DFT results

We ran r2SCAN with HSE06 band edges on substitutional Co on the Mo site in ErMoO$_{4}$F (P2$_{1}$/c, #14) (in the growth that favours it most) and found that its formation energy at the VBM for charge state +1 is 3.24 eV, its formation energy at the VBM for charge state 0 is 4.62 eV, its formation energy at the VBM for charge state -1 is 6.86 eV, its formation energy at the VBM for charge state -2 is 9.79 eV and its formation energy at the VBM for charge state -3 is 14.34 eV.

When FrAu (Fm-3m, #225) is calculated with r2SCAN, the G is 4 GPa and the Young's modulus E is 11 GPa.

We ran r2SCAN on LuOs3B2 (P6/mmm) and found that its per-atom electron population of the occupied Lu(5d) states is 2.1, its Lu 5d-band center vs. E$_{F}$ (occupied states) is -2.79 eV, its per-atom electron population of the occupied Lu(4f) states is 14, its Lu 4f-band center vs. E$_{F}$ (occupied states) is -4.50 eV, its per-atom electron population of the occupied Os(5d) states is 6.9 and its Os 5d-band center vs. E$_{F}$ (occupied states) is -3.20 eV.

We ran r2SCAN on WNiB (Pnma, #62) and found that its density is 13.72 g cm⁻³, its ΔE vs. competing phases is 14 meV per atom, its cohesive energy of the solid is 6.64 eV/atom and its N(E$_{F}$) is 0.55 per eV per atom.

When KFePdO$_{4}$ (P2/m, #10) is calculated with r2SCAN+U shifted to the HSE06 gap, the refractive index along c* at a wavelength of 589 nm is 2.01, the n (E ∥ a, λ = 589 nm) is 2.40 and the real part of the refractive index for E ∥ b at 589 nm is 2.46.

When Hf$_{2}$CBi$_{2}$ (R-3m, #166) is calculated with r2SCAN+rVV10, the DOS at E$_{F}$ is 0.32 per eV per atom.

We ran r2SCAN on Sc$_{2}$PdPt$_{3}$Si$_{4}$ (P-4m2, #115) and found that its per-atom electron population of the occupied Si(3p) states is 3.0 and its Si 3p-band center vs. E$_{F}$ (occupied states) is -4.43 eV.

When CuPdF$_{4}$ (C2/m, #12) is calculated with r2SCAN, the maximum local moment m$_{max}$ is 1.37 Bohr magnetons, the μ$_{0M}$ is 0.15 T and the energetic preference for ferromagnetism over the lowest-lying alternative ordering is -61 meV per magnetic atom.

When La$_{2}$IrZn (P2$_{1}$/m, #11) is calculated with r2SCAN, the La 5d PDOS at E$_{F}$ (states/eV/La atom) is 1.04, the La 4f PDOS at E$_{F}$ (states/eV/La atom) is 0.10, the Ir 5d PDOS at E$_{F}$ (states/eV/Ir atom) is 0.28 and the Zn 3d PDOS at E$_{F}$ (states/eV/Zn atom) is 0.009.

When a Ba$_{2}$MgMoO$_{6}$(1 0 0) slab (Fm-3m, #225) (terminated by MgMoO$_{4}$ over O and, on the other side, terminated by O over 2 Ba) is calculated with r2SCAN, the average surface energy of the two slab faces is 1.16 J m-2, the occupied surface-state level above the bulk VBM is 1.00 eV and the directionally averaged mean tensile surface stress f is 1.9 N/m.

We ran r2SCAN on BaCu$_{2}$GeSeS$_{3}$ (P1, #1) and found that its nearest-neighbour Cu–S distance is 2.17 Å, its nearest-neighbour Ge–S distance is 2.23 Å, its nearest-neighbour Cu–Se distance is 2.30 Å and its nearest-neighbour Ba–S distance is 3.28 Å.

We ran r2SCAN+U on BaMnV2O8 (C2/m) and found that its bulk elastic modulus is 59 GPa.

When Tl3PaPu2Se6 (C2/m) is calculated with r2SCAN+rVV10, the Se 4p PDOS at E$_{F}$ (states/eV/Se atom) is 0.022.

When Mn$_{6}$BGe$_{2}$ (P-62m, #189) (+1% uniaxial strain along [11-20]) is calculated with PBEsol, the volume per atom is 11.1 A^3/atom.

We ran TM on BaTiAs$_{2}$ (P6$_{3}$/mmc, #194) (+3.6% biaxial strain in the (0001) plane) and found that its volume per atom is 24.9 A^3/atom.

When TiAl$_{12}$ (Im-3, #204) is calculated with r2SCAN, the a-axis lattice constant is 7.598 Å, the density is 2.813 g cm⁻³, the mean nearest-neighbour distance is 2.739 Å and the shortest nearest-neighbor distance is 2.739 Å.

We ran r2SCAN+D3(BJ) on substitutional Na on the Ta site (site 3 of 3) in TaSe$_{2}$ (P-6m2, #187) (1 in 12) and found that its ΔE$_{sub}$ is 2.01 eV.

We ran r2SCAN + spin-orbit coupling on electrons in TmMoO$_{4}$Cl (C2/m, #12) and found that its maximum PF/τ at room temperature is 5.0 ×10¹⁰ W/(m K² s), its maximum PF/τ at 600 K is 12 ×10¹⁰ W/(m K² s) and its maximum PF/τ at 900 K is 16 ×10¹⁰ W/(m K² s).

When Sr$_{3}$As$_{2}$ (Pnma, #62) is calculated with r2SCAN+rVV10, the elastic stiffness C44 is 25.8 GPa, the elastic stiffness C55 is 26.4 GPa and the elastic stiffness C66 is 25.7 GPa.

We ran HSE06+D3(BJ) on TiPt$_{2}$Se$_{3}$Te$_{3}$ (P3m1, #156) and found that its volume per atom is 21.7 A^3/atom.

When CdTe (P6$_{4}$22, #181) is calculated with SevenNet-l3i5 (machine-learned potential), the Hill shear modulus is 12.67 GPa, the isotropic Young's modulus in the Voigt–Reuss–Hill (VRH) scheme is 34.45 GPa, the elastic stiffness c11 is 54.68 GPa, the elastic stiffness c12 is 29.67 GPa, the elastic stiffness c13 is 34.93 GPa and the elastic stiffness c33 is 62.14 GPa. As measured, CdTe (F-43m) has a shear modulus of 14.2 GPa. As measured, CdTe (zincblende, F-43m) has a Young's modulus of 37 GPa.

When Cs$_{2}$TlMnCl$_{6}$ (Fm-3m, #225) is calculated with r2SCAN+U+rVV10, the DOS at the Fermi level (SOC included) is 0.16 per eV per atom.

We ran r2SCAN on Ca$_{3}$RuGa$_{3}$Ge$_{2}$ (P-62m, #189) and found that its imaginary part of the interband dielectric function at 3 eV is 13 and its imaginary part of the interband dielectric function at 5 eV is 7.5.

When K$_{2}$PdS$_{2}$ (Immm, #71) is calculated with r2SCAN, the maximum phonon frequency is 338 1/cm, the frequency of the uppermost LO branch as q → 0 is 338 1/cm, the mean vibrational frequency is 167 1/cm, the Debye temperature from the mean phonon frequency is 320 K, the width of the largest phonon bandgap is 28 1/cm and the ZPE is 31.0 meV per atom.